{"compound": "Fe2OsP8Ru", "space_group": "C2/m, #12", "method": "DFT-PBEsol", "electron effective mass [mₑ]": 1.16}
{"compound": "AgO4Te", "space_group": "P-1, #2", "method": "DFT-r2SCAN", "electron effective mass [mₑ]": 3.60}
{"compound": "Cr2Rb2S6U", "space_group": "C2/m, #12", "method": "r2SCAN+rVV10", "electron effective mass [mₑ]": 1.10}
{"compound": "Ho3PaS8Tl3", "space_group": "R-3m, #166", "method": "r2SCAN+rVV10", "electron effective mass [mₑ]": 2.00}
{"compound": "BaOTeZn", "space_group": "P6_3mc, #186", "method": "r2SCAN+rVV10", "electron effective mass [mₑ]": 0.20}
{"compound": "C4Si3Zr", "space_group": "Amm2, #38", "method": "revTPSS", "electron effective mass [mₑ]": 0.44}
{"compound": "Rb2MoOBr5", "space_group": "I4mm", "method": "r2SCAN+U+rVV10", "electron effective mass [mₑ]": 5.20}
{"compound": "BiCl4Tl", "space_group": "C2/c, #15", "method": "r2SCAN+rVV10", "electron effective mass [mₑ]": 1.60}